PdCsTe (space group C2/m) by r²SCAN+rVV10 -> volume of the conventional unit cell 422.5 Å³, number of formula units Z 4, volume per atom 35.21 Å³
In2ZnMg8 (space group Immm) by r2SCAN meta-GGA -> cell volume V 481.1 Å³, number of formula units Z 2, volume per atom 21.87 Å³
InNiLa (space group C2/m) by r2SCAN meta-GGA -> volume of the unit cell (Z = 4) 274.1 Å³, volume per atom 22.84 Å³
WAlO4 (space group Cmmm) by r2SCAN meta-GGA -> unit cell volume 119.2 Å³, number of atoms in the cell 12, volume per atom 9.936 Å³
Rh6Mg2C (space group Fm-3m) by r²SCAN+D3(BJ) -> unit cell volume 478.8 Å³, number of formula units Z 4
ErNaCl4 (space group P2/c) by r²SCAN+rVV10 -> unit cell volume (12 atoms) 314.0 Å³, volume per atom 26.17 Å³
SrBa3O3 (space group R3m) by GGA-PBEsol -> volume of the unit cell (hexagonal axes) 616.9 Å³, number of atoms in the cell 21
GaY2Sc2P5 (space group R-3m) by r2SCAN meta-GGA -> unit cell volume (hexagonal axes, 30 atoms) 603.2 Å³
Ga2BaSi2O8 (space group C2/c) by PBE+D3 -> cell volume 1552 Å³, number of atoms in the cell 104, volume per atom 14.92 Å³
rutile niobium dioxide (space group P42/mnm) by GGA-PBEsol -> volume of the unit cell 69.83 Å³, number of formula units Z 2
copper cadmium germanium sulfide (space group I-42m) by r2SCAN meta-GGA -> cell volume V (Z = 2) 316.3 Å³
Pb2Mg2SSe3 (space group P3m1) by HSE06 hybrid DFT -> unit-cell volume 252.2 Å³, number of formula units Z 1
Zn2NaKP2 (space group P-3m1) by r2SCAN meta-GGA -> unit cell volume 131.6 Å³, number of atoms in the cell 6
In6AuAg2Ni3 (space group R-3) by PET-OMat-S (machine-learned potential) -> unit cell volume (hexagonal axes) 742.4 Å³, number of formula units Z 3, volume per atom 20.62 Å³
BAl3Sb4 (space group Amm2) by GGA-PBEsol -> unit cell volume 421.5 Å³, number of formula units Z 2, volume per atom 26.34 Å³
AuCa (space group Cmcm) by r2SCAN meta-GGA -> unit cell volume 201.7 Å³, number of formula units Z 4
BaZnIn2Sn (space group I4mm) by r2SCAN meta-GGA -> cell volume 278.3 Å³, number of formula units Z 2
GaPtBa (space group P-6m2) by r2SCAN meta-GGA -> volume of the unit cell (Z = 1) 80.17 Å³
In4Cu7Pd (space group P-3m1) by PET-OMAD-S (machine-learned potential) -> unit cell volume (Z = 1) 176.7 Å³
BiMgK (space group P4/nmm) by PET-OMat-S (machine-learned potential) -> unit cell volume 208.6 Å³, number of formula units Z 2, volume per atom 34.77 Å³
BiInS2 (space group P-6m2) by r²SCAN+SOC -> cell volume V 115.0 Å³, number of formula units Z 1, volume per atom 28.76 Å³
Ga2B5As2Sb5 (space group R3m) by PET-OMat-S (machine-learned potential) -> unit cell volume (hexagonal axes) 829.0 Å³, number of atoms in the cell 42
Ca2ScNbO6 (space group P4/mmm) by GGA-PBEsol -> cell volume V 127.1 Å³, number of atoms in the cell 10
ZnRb2GeSe4 (space group P4/nbm) by r2SCAN meta-GGA -> volume of the conventional unit cell 456.3 Å³, number of formula units Z 2